Calculated properties

HSE06 fit to orders predicts that MnO₃Si (space group #148) (transition: Néel) has a Néel temperature in the mean-field approximation from a fit to HSE06 energies of magnetic configurations of 316 K, a Curie–Weiss temperature Θ_CW from a spin-model fit to HSE06 energies of magnetic orders of -343 K, a magnon bandwidth from HSE06 energy mapping of 32 meV and a spin-wave velocity v_sw from exchange constants fitted to magnetic orders in HSE06 of 10.0 km s⁻¹. Measurements on MnO3Si (triclinic, P-1) find a Curie-Weiss temperature of -45 K.